First-principles data

CsZnF4 (C2/c) was studied in r2SCAN, where its unit cell volume equals 392.2 Å³ and its number of atoms in the cell equals 24.